First-principles data

SevenNet-l3i5 (machine-learned potential) run on ZnAgCu (No. 156) finished: bulk modulus B = 113 GPa
DFT-r2SCAN run on Hf4AuC2N (No. 166) finished: N_5d(E_F) of Hf in states/(eV·Hf atom) = 0.58, N_5d(E_F) of Au in states/(eV·Au atom) = 0.16, N_2p(E_F) of C in states/(eV·C atom) = 0.095, N_2p(E_F) of N in states/(eV·N atom) = 0.16
DFT-r2SCAN run on theta-TaN (0001) surface, terminated by a half layer of N over Ta finished: mean in-plane tensile surface stress = -0.7 N/m
DFT-r2SCAN run on Ta2Co3 (No. 43) finished: first-neighbor distance r(Co–Co) = 2.34 Å, distance between the nearest tantalum and cobalt atoms = 2.49 Å
HSE06 with spin-orbit coupling where it matters, at 300 K run on RuBeSi (No. 107) finished: conduction-band DOS effective mass from HSE06 = 1.40 m_e
DFT-r2SCAN run on SrMg2Ga6 (No. 71) finished: electronic density of states at the Fermi level N(E_F) = 0.27 per eV per atom
DFT-r2SCAN run on BaMo3Se3 (No. 176) finished: E_form = -0.98 eV per atom
r2SCAN + SOC run on KLi2Bi (No. 59) finished: valence-band spin splitting Δ_v = 0.00 meV, valence-band spin-splitting coefficient α = 0.00 eV Å, conduction-band spin splitting Δ_c = 0.00 meV, conduction-band spin-splitting constant α = 0.00 eV Å
r2SCAN+rVV10 run on CaOsO4 (No. 88) finished: hole conductivity effective mass (directional harmonic mean) = 4.981 m_e, largest single-site spin moment (m_max) = 0.807 μB
r2SCAN, from the optical spectrum run on MgTi4N5 (No. 12) finished: plasma frequency of the conduction electrons = 4.67 eV
DFT-PBEsol run on Sc8Fe3Ru4 (No. 221) finished: highest magnetic moment on any atom = 0.80 μB, magnetic polarization J = 0.10 T, unsigned degree of spin polarisation at E_F = 53 %, energy gain of the FM state over the most stable alternative spin configuration = 15 meV per magnetic atom
DFT-r2SCAN run on PbY4Ti3O14 (11-20) surface (No. 166) finished: E_surf = 1.28 J/m²
GW (G₀W₀@r2SCAN) run on AgCu2NbSe4 (No. 111) finished: Z_VBM = 0.74, QP weight at the CBM = 0.75
DFT-r2SCAN run on Mg3Cu4Ge2 (No. 189) finished: modulus of the germanium nuclear quadrupole coupling e²Qq/h = 11.2 MHz, highest nuclear quadrupole resonance frequency of germanium = 1.87 MHz
DFT-r2SCAN run on Mo2RhIr5 (No. 38) finished: bare intraband plasma frequency ħω_p = 5.18 eV, lowest principal unscreened plasma frequency = 4.97 eV, solar absorptance of an opaque sample = 35 %, daylight transmission at 10 nm thickness = 9 %, width of the energy range where the principal components of Re ε differ in sign = 0.00 eV, interband ε_2 averaged over 800–2500 nm = 50
DFT-r2SCAN run on AgSi2BO6 (No. 15) finished: vibrational Helmholtz energy A_vib at 50 K = 100 meV per atom, vibrational Helmholtz energy A_vib at 100 K = 98 meV per atom, vibrational Helmholtz energy A_vib at 200 K = 90 meV per atom, vibrational Helmholtz energy A_vib at 298 K = 76 meV per atom, vibrational Helmholtz energy A_vib at 600 K = 5 meV per atom, vibrational Helmholtz energy A_vib at 1000 K = -139 meV per atom